DFT results

compound	symmetry	method	bulk modulus [GPa]	experimental value
C1 In2 Pb1	No. 194	BEEF-vdW	48	-
BiNb3O9	P21/m	DFT (r2SCAN)	117	-
cesium hexabromotungstate(IV)	No. 225	DFT (r2SCAN)	12	-
Mn2SnS4	Pnma	DFT (r2SCAN)	57	-
B2 Ba1 Rh2	No. 139	DFT (r2SCAN)	98	-
Ca4Mg3Zn2	C2/m	DFT (r2SCAN)	25	-
Li1 Mn1 O10 Sb3	No. 102	r2SCAN+U	183	-
Mg5CdTe3Se3	Pmm2	PET-OMat-S (machine-learned potential)	52	-
GdAl	Cmcm	DFT (r2SCAN)	64	-
CoIrP	F-43m	DFT (r2SCAN)	270	-
In2 Mg2 S4 Se1	No. 164	r2SCAN+rVV10	43	-
Ca3 Ni2 O14 Si4	No. 15	r2SCAN+U	106	-
Mg6 O8 Sn1	No. 225	DFT (r2SCAN)	139	-
Ir1 Ni9 Pt2	No. 123	DFT (r2SCAN)	228	-
Au1 Ba4 N1	No. 63	DFT (r2SCAN)	15	-
N3 Sc2 Y1	No. 71	DFT-PBEsol	194	-
B7 Fe2	No. 55	DFT (r2SCAN)	267	-
Cd3HgZn2Te5Se	Cm	DFT-PBEsol	45	-
potassium lanthanum tetraphosphate	No. 4	DFT (r2SCAN)	44	-
Au3 La3 Y2	No. 71	DFT-PBEsol	60	-
Fe1 Ni9	No. 83	DFT (r2SCAN)	215	-
Ag1 Mg3 Ni2	No. 123	DFT (r2SCAN)	84	-
Be1 O2 Zn1	No. 122	DFT-PBEsol	177	-
antifluorite sodium sulfide	-	vdW-DF3-opt2	30	bulk modulus 49.4 GPa (antifluorite, isothermal, literature value used as model input)
Cu1 Ti2	No. 139	DFT (r2SCAN)	134	-
Ge1 Sn2 Y1	No. 123	DFT (r2SCAN)	68	-
As4 Cd1 Ge2 Mg1	No. 82	r2SCAN+rVV10	63	-
Ni2 P2 Sc1	No. 164	DFT (r2SCAN)	141	-
Cr1 Mo7 S16	No. 187	r2SCAN+rVV10	55	-
Al1 In2 Sr3	No. 123	DFT-PBEsol	32	-
Ni3 P4 Sc2	No. 115	DFT (r2SCAN)	153	-
Ba1 O18 V13	No. 1	r2SCAN+U	156	-